{"formula": "Cr4CuGaTe8", "sg": "#216", "xc": "r2SCAN", "remark": "the magnetic order is undecided", "magnetic moment [μB per formula unit]": 11.88}
{"formula": "B4CrMo", "sg": "#191", "xc": "rSCAN", "net magnetic moment [μB/formula unit]": 0.00}
{"formula": "MgVO2", "sg": "R-3m", "xc": "HSE06", "magnetic moment per formula unit [μB]": 0.00}
{"formula": "Al2CrS4", "sg": "#87", "xc": "r2SCAN+rVV10", "magnetic moment [μB per formula unit]": 0.00}
{"formula": "stannite-type Cu2GeHgTe4", "xc": "HSE06", "net moment per formula unit [μB]": 0.00}
{"formula": "CaBiCrO5", "sg": "P21/c", "xc": "r2SCAN+U", "net moment per formula unit [μB]": 1.00}
{"formula": "TiPtTe4", "sg": "P2/m", "xc": "r2SCAN+rVV10", "net moment per formula unit [μB]": 0.26}
{"formula": "Cu2O4RaSr", "sg": "#123", "xc": "r2SCAN+U", "magnetic moment per formula unit [μB]": 0.00}
{"formula": "scandium aluminate perovskite", "sg": "#62", "xc": "r2SCAN", "net moment [μB/formula unit]": 0.00}
{"formula": "K4Nb9O16", "sg": "#42", "xc": "r2SCAN", "total spin moment [μB per formula unit]": 0.00}
{"formula": "C8H20NiO8", "sg": "#2", "xc": "r2SCAN+rVV10", "net moment m per formula unit [μB]": 0.00}
{"formula": "trirutile CrO6Ta2", "sg": "#136", "xc": "PBE", "net magnetic moment [μB per formula unit]": 0.00}
{"formula": "Co2Ni", "sg": "#227", "xc": "PBEsol+SOC", "magnetic moment [μB/formula unit]": 4.04}
{"formula": "O2Ti3", "sg": "#167", "xc": "r2SCAN", "total spin moment [μB per formula unit]": 0.00}
{"formula": "Tl2HgPaI6", "sg": "R3", "xc": "r2SCAN+rVV10", "magnetic moment [μB per formula unit]": 1.0}
{"formula": "AlCo2GaHf2Ir2", "sg": "#115", "xc": "PBEsol", "remark": "other calculations of this phase find no net moment", "magnetic moment per formula unit [μB]": 1.95}